DFT results

iron thiogermanate (#82) was studied in DFT (r2SCAN), where its conventional cell volume (Z = 2) equals 288.5 Å³.